Simulation summary

Calculations on AgCuSbTe3 (P2_1/m, No. 11) with HSE yield a calculated energy band gap of 0.0 eV.